Task: estimate the r²SCAN with HSE06 band edges result for a sulfur-for-oxygen substitution in Föppl-structure Li<sub>2</sub>O<sub>2</sub> (remark: further charges may be stable).
Answer: charge-state transition level (2+/+) referenced to the VBM 0.20 eV, charge-state transition level (2+/+) under the CBM 4.24 eV, charge-state transition level (+/0) referenced to the VBM 1.27 eV and charge-state transition level (+/0) under the CBM 3.17 eV

Task: estimate the hybrid DFT (HSE06) result for a hydrogen interstitial in Al<sub>2</sub>Cu<sub>3</sub>GaSe<sub>6</sub> [#5].
Answer: charge-state transition level (+/−) referenced to the VBM 0.95 eV and charge-state transition level (+/−) under the CBM 0.96 eV

Task: estimate the DD-RSH-CAM result for a molybdenum interstitial in CN<sub>4</sub>Si<sub>2</sub> [#41].
Answer: charge-state transition level (+/0) referenced to the VBM 3.38 eV, charge-state transition level (+/0) under the CBM 4.09 eV, charge-state transition level (0/−) referenced to the VBM 4.50 eV and charge-state transition level (0/−) under the CBM 2.97 eV

Task: estimate the hybrid DFT (HSE06) result for interstitial scandium in O<sub>12</sub>Sc<sub>6</sub>W [#148] (remark: further charges may be stable).
Answer: charge-state transition level (3+/2+) referenced to the VBM 3.60 eV, charge-state transition level (3+/2+) under the CBM 1.06 eV, charge-state transition level (2+/+) referenced to the VBM 3.88 eV and charge-state transition level (2+/+) under the CBM 0.78 eV

Q: What does hybrid DFT (HSE06) give for an osmium-for-silicon substitution in amorphous Si<sub>0.3636</sub>N<sub>0.1818</sub>O<sub>0.4545</sub> (averaged over sites) (remark: this method failed its lab check in oxides; a learned potential made the glass; HSE06 spreads holes too much in silica; often metastable)?
A: The charge-state transition level (2+/+) referenced to the VBM is -0.15 eV and the charge-state transition level (2+/+) under the CBM is 5.61 eV.

Q: What does DFT (r2SCAN) give for a vacancy of N next to a vacancy of Si in Si2N2O [Cmc21] (remark: v_N–v_Si(-1) can rearrange into a lower defect; v_N–v_Si(-2) can rearrange into a lower defect; v_N–v_Si can rearrange into a lower defect)?
A: The charge-state transition level (−/2−) referenced to the VBM is 2.17 eV.

Q: What does hybrid DFT (HSE06) give for the aluminum-germanium pair (Al<sub>Si</sub>–Ge<sub>Si</sub>) in β-N<sub>4</sub>Si<sub>3</sub>?
A: The charge-state transition level (0/−) referenced to the VBM is 0.59 eV and the charge-state transition level (0/−) under the CBM is 5.19 eV.

Task: estimate the DFT (r2SCAN) result for the carbon-lithium pair (C<sub>O</sub>–Li<sub>i</sub>) in beta-Ga<sub>2</sub>O<sub>3</sub> [#12] (remark: C_O–Li_i(+5) may not be converged; the host may rearrange around C_O–Li_i(+4); the host may rearrange around C_O–Li_i(+5)).
Answer: charge-state transition level (5+/4+) referenced to the VBM 0.75 eV

Q: What does r²SCAN with HSE06 band edges give for Mg on In's site in Ba2InSbO6 [Fm-3m] (remark: further charges may be stable)?
A: The charge-state transition level (0/−) referenced to the VBM is 0.73 eV and the charge-state transition level (0/−) under the CBM is 1.89 eV.

Task: estimate the DFT (r2SCAN) result for the zinc-vacancy pair (Zn<sub>Ga</sub>–Va<sub>Sb</sub>) in zinc blende GaSb [#216].
Answer: charge-state transition level (2+/0) referenced to the VBM -0.13 eV

Q: What does r²SCAN with HSE06 band edges give for a zinc-on-copper antisite in Cu<sub>2</sub>In<sub>2</sub>S<sub>5</sub>Zn [#8] (2a position with (x, y, z) = (0, 0, 0))?
A: The charge-state transition level (+/0) referenced to the VBM is 1.14 eV and the charge-state transition level (+/0) under the CBM is 0.02 eV.

Q: What does hybrid DFT (HSE06) give for a lithium interstitial in BN [#216]?
A: The charge-state transition level (+/0) referenced to the VBM is 5.69 eV and the charge-state transition level (+/0) under the CBM is 0.11 eV.

Task: estimate the hybrid DFT (HSE06) result for the beryllium-carbon pair (Be<sub>C</sub>–C<sub>i</sub>) in diamond (C) (remark: Be_C–C_i(0) has rearranged away from the named sites).
Answer: charge-state transition level (0/2−) referenced to the VBM 4.35 eV and charge-state transition level (0/2−) under the CBM 0.95 eV

Task: estimate the r²SCAN with HSE06 band edges result for Ag on Ca's site in Ca2AgBiS4 [Fmm2] (remark: further charges may be stable).
Answer: charge-state transition level (0/−) referenced to the VBM 0.19 eV and charge-state transition level (0/−) under the CBM 1.12 eV

Task: estimate the hybrid DFT (HSE06) result for interstitial oxygen in Hf<sub>3</sub>O<sub>8</sub>Zr [#1].
Answer: charge-state transition level (+/0) referenced to the VBM 0.48 eV, charge-state transition level (+/0) under the CBM 5.30 eV, charge-state transition level (0/2−) referenced to the VBM 2.33 eV and charge-state transition level (0/2−) under the CBM 3.45 eV

Q: What does hybrid DFT (HSE06) give for a gadolinium-for-sodium substitution in NaBr·2H<sub>2</sub>O [#14] (remark: further charges may be stable; 4f levels left out)?
A: The charge-state transition level (2+/+) referenced to the VBM is 4.21 eV, the charge-state transition level (2+/+) under the CBM is 1.53 eV, the charge-state transition level (+/0) referenced to the VBM is 5.42 eV and the charge-state transition level (+/0) under the CBM is 0.32 eV.

Q: What does r²SCAN with HSE06 band edges give for a chromium-for-magnesium substitution in MgO<sub>4</sub>Se [#63] (remark: further charges may be stable)?
A: The charge-state transition level (2+/+) referenced to the VBM is 0.40 eV, the charge-state transition level (2+/+) under the CBM is 4.94 eV, the charge-state transition level (+/0) referenced to the VBM is 3.80 eV and the charge-state transition level (+/0) under the CBM is 1.54 eV.

Q: What does r²SCAN with HSE06 band edges give for interstitial oxygen in GeMg<sub>2</sub>O<sub>4</sub> [#74]?
A: The charge-state transition level (+/0) referenced to the VBM is 1.26 eV, the charge-state transition level (+/0) under the CBM is 3.67 eV, the charge-state transition level (0/2−) referenced to the VBM is 3.28 eV and the charge-state transition level (0/2−) under the CBM is 1.64 eV.

Q: What does DD-RSH-CAM give for a vacant arsenic site in luzonite AlAs<sub>4</sub>Ga<sub>3</sub> (remark: further charges may be stable)?
A: The charge-state transition level (3+/+) referenced to the VBM is 0.23 eV, the charge-state transition level (3+/+) under the CBM is 1.61 eV, the charge-state transition level (+/−) referenced to the VBM is 0.93 eV, the charge-state transition level (+/−) under the CBM is 0.91 eV, the charge-state transition level (−/3−) referenced to the VBM is 1.62 eV and the charge-state transition level (−/3−) under the CBM is 0.22 eV.

Q: What does DFT (r2SCAN) give for the magnesium-nitrogen pair (Mg<sub>In</sub>–N<sub>O</sub>) in bixbyite In<sub>2</sub>O<sub>3</sub> [#206] (remark: the host may rearrange around Mg_In–N_O(+4))?
A: The charge-state transition level (4+/2+) referenced to the VBM is 0.12 eV.

Q: What does r²SCAN with HSE06 band edges give for an arsenic-on-gallium antisite in CuPt-ordered AlAs<sub>2</sub>Ga?
A: The charge-state transition level (2+/+) referenced to the VBM is 0.52 eV, the charge-state transition level (2+/+) under the CBM is 1.20 eV, the charge-state transition level (+/0) referenced to the VBM is 0.94 eV and the charge-state transition level (+/0) under the CBM is 0.78 eV.

Task: estimate the DD-RSH-CAM result for a vacant sulfur site in AsCs<sub>3</sub>S<sub>4</sub> [#62] (Wyckoff position 4c at (0.21, 0.25, 0.75)) (remark: further charges may be stable; From another starting structure this defect rearranged the whole cell, so a lower form exists, its energies are upper limits, and its levels may be wrong).
Answer: charge-state transition level (2+/+) referenced to the VBM 0.99 eV, charge-state transition level (2+/+) under the CBM 3.84 eV, charge-state transition level (+/0) referenced to the VBM 1.81 eV and charge-state transition level (+/0) under the CBM 3.01 eV

Task: estimate the PBE0 result for Mg on Al's site next to interstitial H in wurtzite AlN [P63mc].
Answer: charge-state transition level (+/0) referenced to the VBM 0.48 eV and charge-state transition level (0/2−) referenced to the VBM 4.39 eV

Task: estimate the hybrid DFT (HSE06) result for a tellurium-for-bismuth substitution in half-Heusler BiDyNi (remark: further charges may be stable; 4f levels left out).
Answer: charge-state transition level (+/0) referenced to the VBM 0.29 eV and charge-state transition level (+/0) under the CBM 0.02 eV